DFT results

ScHfCoZn (space group P4mm, tetragonal) was studied in r²SCAN, where its magnetic moment per formula unit equals 0.00 μB.